First-principles data

BeN6O14 in Fdd2 / r2SCAN with spin–orbit coupling / SOC-induced valence-band spin splitting 0.00 meV / CB spin splitting 0.00 meV
Cs3KI4 in Cmmm / r2SCAN+rVV10 / average volume per atom 53.2 Å³/atom